First-principles data

| Crystal | Symmetry | Functional | Lattice contribution to the thermal conductivity along the least conducting axis at 300 K, calculated by solving the BTE with the r²SCAN functional [W/mK] | Wave-like tunneling fraction of the lattice thermal conductivity at 300 K from r2SCAN with van der Waals corrections [%] | r2SCAN+vdW average phonon linewidth-to-frequency ratio at 300 K [%] | max-to-min anisotropy ratio of the phonon thermal conductivity at 300 K from r²SCAN BTE calculations | Λ at κ_cum/κ_L = 0.5 (r2SCAN phonon BTE, 300 K) [nm] | Mean κ_lat at 300 K with no phonon–isotope scattering (r2SCAN phonon BTE) [W/mK] |
|---|---|---|---|---|---|---|---|---|
| PtI₃ | C2/c, no. 15 | r2SCAN+rVV10 | 0.50 | 10 | 2.1 | 2.15 | 14.4 | 0.72 |